Q: What does r2SCAN+rVV10 give for trigonal HfSn4Se10 in P-3m1 ((0001) biaxial strain, ε = +1%)?
A: The electron effective mass is 0.46 electron masses.

Task: estimate the r2SCAN+U+rVV10 result for trigonal TlGeVCl6 in P312.
Answer: electron effective mass 4.00 electron masses

Q: What does r2SCAN+rVV10 give for monoclinic PbSnBr4 in P2/m?
A: The electron effective mass is 0.43 electron masses.

Task: estimate the r2SCAN meta-GGA result for Cu5ZnO8 in F-43m.
Answer: electron effective mass 2.10 electron masses

Task: estimate the DFT (PBEsol) result for orthorhombic BaGaBO4 in Pnma (in the unit cell of PbGaBO4).
Answer: electron effective mass 0.50 electron masses

Q: What does r2SCAN+D3(BJ) give for tetragonal VNbO5 in P4/nmm (+0.75% axial strain in the [100] direction) (remark: doubtful)?
A: The electron effective mass is 1.56 electron masses.

Task: estimate the r2SCAN+rVV10 result for a sheet of ZrTeS4 in P2/m (2 layers) (remark: doubtful).
Answer: electron effective mass 0.43 electron masses

Task: estimate the v2-sregTM result for trigonal ordered Mg0.5Hg0.5S in P3m1.
Answer: electron effective mass 0.14 electron masses

Q: What does rMS-RPBEl give for orthorhombic SrO2 in Pnma (at 10 GPa)?
A: The electron effective mass is 1.25 electron masses.

Q: What does r2SCAN meta-GGA give for trigonal Na2SrSe2 in P-3m1?
A: The electron effective mass is 0.25 electron masses.

Task: estimate the r2SCAN+rVV10 result for trigonal ordered Cs0.5Na0.5AgSe in P-3m1.
Answer: electron effective mass 0.12 electron masses

Task: estimate the r2SCAN+rVV10 result for Mn2SCl2 in P-3m1.
Answer: electron effective mass 1.50 electron masses

Task: estimate the r2SCAN+rVV10 result for orthorhombic KCaAsO4·8H2O in Amm2.
Answer: electron effective mass 0.56 electron masses

Q: What does r2SCAN meta-GGA give for LuSc3O6 in R3?
A: The electron effective mass is 1.99 electron masses.

Task: estimate the r2SCAN+rVV10 result for monoclinic Rb2Y2UTe6 in C2/m.
Answer: electron effective mass 5.10 electron masses

Q: What does GLLB-SC give for monoclinic SrCaSnPbTe4 in P2/m ([010] axis strained by +3%, remaining dimensions unchanged)?
A: The electron effective mass is 0.24 electron masses.

Q: What does vdW-DF2 give for tetragonal Zr3SiO8 in I-42m (remark: doubtful)?
A: The electron effective mass is 3.25 electron masses.

Task: estimate the WC result for monoclinic Al2TeSSe in Cc.
Answer: electron effective mass 0.36 electron masses

Task: estimate the r2SCAN meta-GGA result for monoclinic ordered Rb0.5K3.5HClBr2 in Cm (remark: doubtful).
Answer: electron effective mass 0.85 electron masses

Task: estimate the optPBE-vdW result for monoclinic RbInBr2 in C2/c (remark: doubtful: it relaxed to a cell whose proportions differ from the given one's by over 8%).
Answer: electron effective mass 0.59 electron masses

Task: estimate the r2SCAN+rVV10 result for Cs3NaU3Se8 in R-3m.
Answer: electron effective mass 4.60 electron masses

Task: estimate the r2SCAN meta-GGA result for trigonal SrAlSnH in P3m1.
Answer: electron effective mass 0.29 electron masses

Task: estimate the r2SCAN+U result for trigonal K3HgNi2F9 in P-3m1.
Answer: electron effective mass 0.74 electron masses

Q: What does r2SCAN+rVV10 give for orthorhombic Rb2TiVS4 in Fddd?
A: The electron effective mass is 2.20 electron masses.

Q: What does r2SCAN+rVV10 give for tetragonal CdMoPoO6 in P-42_1m?
A: The electron effective mass is 1.50 electron masses.

Q: What does DFT-LDA give for monoclinic ordered Ge0.125Si0.875 in Cm ((010) biaxial strain, ε∥ = +1.6%, ε⊥ = 0) (remark: doubtful)?
A: The electron effective mass is 0.27 electron masses.

Task: estimate the DFT-LDA result for Ba2HgO2Cl2 in C2/m.
Answer: electron effective mass 0.58 electron masses

Task: estimate the r2SCAN meta-GGA result for triclinic Cs2Bi2O5 in P1 (remark: doubtful: this method may have relaxed the cell to another structure than the given one).
Answer: electron effective mass 2.08 electron masses

Q: What does OFR2 give for tetragonal CaGeAs2 in I-42d?
A: The electron effective mass is 0.43 electron masses.

Task: estimate the r2SCAN meta-GGA result for MgMo2O7 in P21.
Answer: electron effective mass 9.00 electron masses

Task: estimate the r2SCAN+rVV10 result for monoclinic Rb2PaI4Br2 in C2/m.
Answer: electron effective mass 38.00 electron masses

Task: estimate the DFT-LDA result for rhombohedral Sr2SCl2 in R-3m.
Answer: electron effective mass 0.60 electron masses